Computed values

Task: estimate the r²SCAN result for monoclinic Co₃Ni₂Ir₂ (C2/m, no. 12).
Answer: total DOS at the Fermi energy calculated with SOC 0.93 per eV per atom and spin-orbit-corrected cohesive energy E_coh 5.07 eV atom⁻¹

Task: estimate the r²SCAN result for SrTi2Sb2O (P4/mmm).
Answer: total DOS at the Fermi energy calculated with SOC 0.14 per eV per atom

Task: estimate the r2SCAN+rVV10 result for monoclinic Y₅ScSb₆ (C2/m, no. 12).
Answer: total DOS at the Fermi energy calculated with SOC 0.12 per eV per atom

Q: What does r²SCAN give for tetragonal Ni₉Sn₂Sb (P4/mmm, no. 123)?
A: The total DOS at the Fermi energy calculated with SOC is 0.32 per eV per atom.

Task: estimate the r²SCAN result for trigonal Cr₃NiSb₄ (P3̄m1, no. 164).
Answer: total DOS at the Fermi energy calculated with SOC 0.25 per eV per atom

Q: What does r²SCAN give for Tm4Ir7Ge6 (Im-3m)?
A: The total DOS at the Fermi energy calculated with SOC is 0.32 per eV per atom.

Q: What does r²SCAN give for Hf4Ru3Pd (Pmmm)?
A: The total DOS at the Fermi energy calculated with SOC is 0.64 per eV per atom.

Task: estimate the r²SCAN result for monoclinic Ti₃Te₂Se₂ (C2/m, no. 12).
Answer: total DOS at the Fermi energy calculated with SOC 0.46 per eV per atom

Q: What does r²SCAN give for tetragonal Zr₄TaRu₅ (P4/mmm, no. 123)?
A: The total DOS at the Fermi energy calculated with SOC is 0.44 per eV per atom and the spin-orbit-corrected cohesive energy E_coh is 6.68 eV atom⁻¹.

Q: What does r2SCAN+rVV10 give for LaYBi (P4/nmm)?
A: The total DOS at the Fermi energy calculated with SOC is 0.74 per eV per atom.

Task: estimate the r²SCAN result for CoPt3 (I4/mmm).
Answer: total DOS at the Fermi energy calculated with SOC 1.03 per eV per atom and spin-orbit-corrected cohesive energy E_coh 5.10 eV atom⁻¹

Q: What does r²SCAN give for Co2Pd2Pt3 (C2/m)?
A: The total DOS at the Fermi energy calculated with SOC is 0.80 per eV per atom.